compound, symmetry, theory, ΔE relative to the R-3m configuration [meV atom⁻¹]
La2AsBi, Fd-3m, r²SCAN, 0.583